Simulation summary

Ca<sub>2</sub>H<sub>13</sub>B<sub>3</sub> [C2, #5]
functional: r2SCAN
unit cell volume (36 atoms): 344.2 Å³

In [Fm-3m, #225]
functional: PBE
unit cell volume: 110.2 Å³
number of atoms in the cell: 4
volume per atom: 27.55 Å³

In<sub>4</sub>NAs<sub>2</sub>P [P3m1, #156]
functional: HSE06
unit-cell volume: 194.3 Å³
number of atoms in the cell: 8

TiRhZn2 [Fm-3m]
functional: r2SCAN
volume of the conventional unit cell: 222.7 Å³
number of atoms in the cell: 16